DFT results

r2SCAN+D4 run on orthorhombic MoO₃ (remark: the highest polar mode's) finished: TO(Γ) frequency = 1054 cm^-1